Tb on the Sr site in SrSi7N10 (Pc) (under the most favorable growth conditions for the defect) was studied in r2SCAN with HSE06 band edges, where its defect formation energy at mid-gap equals 1.38 eV. CaFeOSe (Pnma) was studied in r2SCAN and HSE06, where its ε∞ equals 4.91, its ionic permittivity equals 5.20, its index of refraction (n) equals 2.22, its birefringence δ equals 0.136, its sub-bandgap reflectance equals 0.143 and its αel equals 10.1 Å³ per formula unit. Within DFT (PBEsol), Ti2Ru3Ga (P4/mmm) (remark: doubtful) is found to have a density of states within about 0.4 eV of the Fermi energy of 0.439 states/eV per atom. Within HSE06 hybrid DFT, Ba2GdTaO6 (Fm-3m) (on the lattice of Ba2ScTaO6) is found to have a max. atomic spin moment ms of 6.868 μ_B. the Ag2F(10-10)/InGaZnO4(11-20) interface was studied in r2SCAN+rVV10 (remark: this method failed a lab check: work of separation), where its work per unit area to separate the interface into two free surfaces equals 1.31 J/m2. Within TM, PtNi7 (Cmmm) (remark: doubtful: it includes the strain energy of another functional's geometry) is found to have a ΔHf of -0.03 eV/atom. the MgAu(100)/NiSi(011) interface, coincidence cell 2 was studied in r2SCAN+rVV10, where its work per unit area to separate the interface into two free surfaces equals 2.54 J/m2, its shortest nearest-neighbor distance across the interface equals 2.52 Å and its Φ(MgAu) − Φ(NiSi) equals 0.0668 eV. TiTaTe4 (P2/m) was studied in r2SCAN+rVV10, where its dNN(Ti–Te) equals 2.77 Å and its dNN(Ta–Te) equals 2.78 Å. The XPS Pt 4f signal of L10 NiPt (reference: platinum, in space group 225) was studied in r2SCAN meta-GGA, where its Fermi-referenced EB equals 71.49 eV, its core-level binding energy shift equals 0.42 eV, its ΔBE (initial-state contribution) equals 0.10 eV and its core-hole screening contribution to the binding energy shift equals 0.32 eV. Within r2SCAN meta-GGA, the YScPt2Ga4 (100) surface (Amm2) (terminated by a half layer of YPt over Ga) is found to have a displacement of surface yttrium atoms away from the middle of the slab of -0.34 Å and a displacement of surface platinum atoms away from the middle of the slab of -0.73 Å. Within r2SCAN meta-GGA, Sc3MgZr2 (P4/mmm) is found to have a net magnetic moment μ of 0.00 Bohr magnetons per atom. The (100) surface of Sc4Bi2O (I4/mmm) (4.3 Å film) was studied in r2SCAN meta-GGA, where its WF equals 3.63 eV.